DFT results

r²SCAN+rVV10 gives nickel diselenide [P-3m1] a layer thickness between outermost atomic planes of 2.51 Å, a lattice strain on going from bulk to free-standing monolayer of -1.9 %, a d_interlayer (bulk) of 4.97 Å and a d_min (interlayer, atom to atom) of 3.25 Å.